Computed values

Compound & Space group & Method & Result \\
\hline
Sm-Zn-Tl compound SmZnTl & P6$_3$/mmc, No. 194 & r2SCAN & unscreened Drude plasma energy 3.34 eV; minimum unscreened plasma energy over polarizations 2.17 eV; lowest bulk plasmon energy 11.77 eV; LSPR quality factor −ε′/ε″ (λ = 633 nm) 0.05; α$_s$ (opaque sample) 45 %; daylight transmittance of a 10 nm film 31 % \\
niobium tungsten boride (Nb$_2$WB$_2$) & P4/mbm, No. 127 & r2SCAN & unscreened Drude plasma energy 3.55 eV; minimum unscreened plasma energy over polarizations 3.26 eV; lowest bulk plasmon energy 23.21 eV; α$_s$ (opaque sample) 42 %; daylight transmittance of a 10 nm film 20 %; energy width ΔE of the hyperbolic window 0.00 eV \\
Hf3B3C & Cmcm & r2SCAN & unscreened Drude plasma energy 3.43 eV; minimum unscreened plasma energy over polarizations 2.30 eV; lowest bulk plasmon energy 21.46 eV; α$_s$ (opaque sample) 50 %; daylight transmittance of a 10 nm film 25 %; energy width ΔE of the hyperbolic window 0.00 eV \\
nickel zinc germanide (Ni$_6$Zn$_2$Ge) & P$\bar{6}$2m, No. 189 & r2SCAN & unscreened Drude plasma energy 4.84 eV; minimum unscreened plasma energy over polarizations 4.58 eV; lowest bulk plasmon energy 14.86 eV; LSPR quality factor −ε′/ε″ (λ = 633 nm) 0.43; α$_s$ (opaque sample) 36 %; daylight transmittance of a 10 nm film 33 % \\
Hf6ZnGa & P4/mmm & r2SCAN & unscreened Drude plasma energy 3.52 eV; lowest bulk plasmon energy 17.36 eV; LSPR quality factor −ε′/ε″ (λ = 633 nm) 0.11; α$_s$ (opaque sample) 37 %; daylight transmittance of a 10 nm film 19 %; energy width ΔE of the hyperbolic window 0.00 eV \\
scandium zinc oxide (Sc$_3$Zn$_3$O) & Fd$\bar{3}$m, No. 227 & r2SCAN & unscreened Drude plasma energy 1.67 eV; lowest bulk plasmon energy 13.19 eV; LSPR quality factor −ε′/ε″ (λ = 633 nm) 0.29; α$_s$ (opaque sample) 46 %; daylight transmittance of a 10 nm film 35 %; mean interband ε″ (800–2500 nm) 35 \\
Co2RuGa4 & I4/mmm & r2SCAN & unscreened Drude plasma energy 3.85 eV; minimum unscreened plasma energy over polarizations 3.57 eV; lowest bulk plasmon energy 17.91 eV; LSPR quality factor −ε′/ε″ (λ = 633 nm) 0.41; α$_s$ (opaque sample) 42 %; daylight transmittance of a 10 nm film 33 % \\
Ta-Ru-Pt compound Ta$_5$RuPt$_4$ & P4/mmm, No. 123 & r2SCAN & unscreened Drude plasma energy 5.69 eV; minimum unscreened plasma energy over polarizations 3.81 eV; lowest bulk plasmon energy 14.30 eV; LSPR quality factor −ε′/ε″ (λ = 633 nm) 0.14; α$_s$ (opaque sample) 36 %; daylight transmittance of a 10 nm film 16 % \\